DFT results

When CuSrO₂ in Cmcm, orthorhombic is calculated with r²SCAN shifted to the HSE06 gap, the refractive index at long wavelengths is 2.15, the electronic permittivity is 4.64, the refractive index at 589 nm is 2.30, the birefringence at long wavelengths is 0.794, the birefringence at 589 nm is 1.062 and the onset of direct absorption at 1 per μm is 3.49 eV.